Simulation summary

r2SCAN shifted to the HSE06 gap gives Sc2(SO4)3 in R-3c a zero-frequency electronic refractive index of 1.59, an ε_inf of 2.52, a refractive index at a wavelength of 589 nm of 1.60, an optical anisotropy Δn in the long-wavelength limit of 0.005, an optical anisotropy Δn (589 nm) of 0.005 and an Abbe number V_d of 53.